[r2SCAN meta-GGA] Cu7LaO12 [Im-3]: constant-volume heat capacity (Cv, 50 K) = 34 J/(mol K), constant-volume heat capacity (Cv, 100 K) = 130 J/(mol K), constant-volume heat capacity (Cv, 200 K) = 294 J/(mol K), constant-volume heat capacity (Cv, 298 K) = 380 J/(mol K), constant-volume heat capacity (Cv, 600 K) = 464 J/(mol K), constant-volume heat capacity (Cv, 1000 K) = 486 J/(mol K)
[r2SCAN meta-GGA] SrN2H4 [P21/c]: constant-volume heat capacity (Cv, 50 K) = 23.8 J/(mol K), constant-volume heat capacity (Cv, 100 K) = 51.1 J/(mol K), constant-volume heat capacity (Cv, 200 K) = 85.4 J/(mol K), constant-volume heat capacity (Cv, 298 K) = 102.9 J/(mol K), constant-volume heat capacity (Cv, 600 K) = 124.6 J/(mol K), constant-volume heat capacity (Cv, 1000 K) = 139.3 J/(mol K)
[r2SCAN meta-GGA] TaMnFeGe [F-43m]: constant-volume heat capacity (Cv, 50 K) = 13.6 J/(mol K), constant-volume heat capacity (Cv, 100 K) = 47.6 J/(mol K), constant-volume heat capacity (Cv, 200 K) = 80.4 J/(mol K), constant-volume heat capacity (Cv, 298 K) = 90.4 J/(mol K), constant-volume heat capacity (Cv, 600 K) = 97.2 J/(mol K), constant-volume heat capacity (Cv, 1000 K) = 98.8 J/(mol K)
[r2SCAN meta-GGA] Lu6WO12 [R-3]: constant-volume heat capacity (Cv, 50 K) = 76 J/(mol K), constant-volume heat capacity (Cv, 100 K) = 171 J/(mol K), constant-volume heat capacity (Cv, 200 K) = 304 J/(mol K), constant-volume heat capacity (Cv, 298 K) = 372 J/(mol K), constant-volume heat capacity (Cv, 600 K) = 443 J/(mol K), constant-volume heat capacity (Cv, 1000 K) = 462 J/(mol K)
[r2SCAN+rVV10] GaInZnSe4 [I-4]: constant-volume heat capacity (Cv, 50 K) = 61.6 J/(mol K), constant-volume heat capacity (Cv, 100 K) = 117.6 J/(mol K), constant-volume heat capacity (Cv, 200 K) = 156.1 J/(mol K), constant-volume heat capacity (Cv, 298 K) = 165.9 J/(mol K), constant-volume heat capacity (Cv, 600 K) = 172.2 J/(mol K), constant-volume heat capacity (Cv, 1000 K) = 173.6 J/(mol K)
[r2SCAN+rVV10] Ca3AsBr3 [Pm-3m]: constant-volume heat capacity (Cv, 50 K) = 69.3 J/(mol K), constant-volume heat capacity (Cv, 100 K) = 126.7 J/(mol K), constant-volume heat capacity (Cv, 200 K) = 159.6 J/(mol K), constant-volume heat capacity (Cv, 298 K) = 167.3 J/(mol K), constant-volume heat capacity (Cv, 600 K) = 172.9 J/(mol K), constant-volume heat capacity (Cv, 1000 K) = 174.3 J/(mol K)
[r2SCAN+rVV10] Ba2TeS [R-3m]: constant-volume heat capacity (Cv, 50 K) = 52.0 J/(mol K), constant-volume heat capacity (Cv, 100 K) = 81.6 J/(mol K), constant-volume heat capacity (Cv, 200 K) = 94.4 J/(mol K), constant-volume heat capacity (Cv, 298 K) = 97.2 J/(mol K), constant-volume heat capacity (Cv, 600 K) = 99.2 J/(mol K), constant-volume heat capacity (Cv, 1000 K) = 99.6 J/(mol K)
[r2SCAN meta-GGA] Al10Ba3GeO20 [C2/m]: constant-volume heat capacity (Cv, 50 K) = 75 J/(mol K), constant-volume heat capacity (Cv, 100 K) = 204 J/(mol K), constant-volume heat capacity (Cv, 200 K) = 432 J/(mol K), constant-volume heat capacity (Cv, 298 K) = 578 J/(mol K), constant-volume heat capacity (Cv, 600 K) = 758 J/(mol K), constant-volume heat capacity (Cv, 1000 K) = 813 J/(mol K)